r²SCAN run on Ti2V2CN3 [Pm, monoclinic] finished: cell volume = 73.32 Å³, number of formula units Z = 1
r2SCAN+rVV10 run on Li2ZrTeO6 [R3, rhombohedral] finished: cell volume V (hexagonal axes, 30 atoms) = 318.3 Å³, volume per atom = 10.61 Å³
r²SCAN run on NaPuF4 [P3, trigonal] finished: unit cell volume (18 atoms) = 240.7 Å³
r2SCAN+rVV10 run on Zn2GeSiAs4 [P222_1, orthorhombic] finished: unit cell volume = 348.0 Å³, number of formula units Z = 2
SevenNet-0 (machine-learned potential) run on As2TaNbO8 [Pm] finished: unit cell volume (12 atoms) = 168.2 Å³
rigid-ion Morse (force field) run on Zr3SiO8 [P2/m, monoclinic] finished: unit-cell volume (Z = 1) = 139.9 Å³
MACE-MPA-0+D3(BJ) (machine-learned potential) run on MgZn2HgTe4 [I-4, tetragonal] finished: unit cell volume = 501.3 Å³, number of formula units Z = 2
r²SCAN run on CoS [P42/mnm] finished: unit cell volume = 148.0 Å³, number of atoms in the cell = 8, volume per atom = 18.50 Å³
r2SCAN+rVV10 run on FeSb8(BF4)7F36 [Cm] finished: volume of the conventional unit cell = 2045 Å³, number of atoms in the cell = 160
r²SCAN run on Ca2OsSi2 [Immm] finished: conventional cell volume = 200.2 Å³, number of formula units Z = 2
PET-OMAD-S (machine-learned potential) run on ordered Na0.25Li0.75H [Pm-3m, cubic] finished: unit-cell volume = 77.26 Å³, number of atoms in the cell = 8
vdW-DF-cx run on 1T-VSe2 finished: cell volume = 57.48 Å³, number of atoms in the cell = 3